r2SCAN predicts that SrCa₃Au [Cm, #8] has a second-order elastic constant C11 of 34.6 GPa, a second-order elastic constant C12 of 16.9 GPa, a second-order elastic constant C13 of 12.6 GPa, a second-order elastic constant C22 of 35.4 GPa, a second-order elastic constant C23 of 19.4 GPa and a second-order elastic constant C33 of 26.8 GPa.